According to r²SCAN+rVV10 with HSE06 band edges, Fm-3m LiF(100) on Fd-3m ZnGa2O4(110) has a valence band offset ΔEv (positive if lower in ZnGa2O4) of -2.15 eV and a conduction band offset ΔEc (positive if lower in ZnGa2O4) of 5.28 eV.
At the r²SCAN+rVV10 with HSE06 band edges level, SnF3(110) grown on Te(10-10) shows a valence band offset ΔEv (positive if lower in Te) of -2.79 eV and a conduction band offset ΔEc (positive if lower in Te) of 0.77 eV.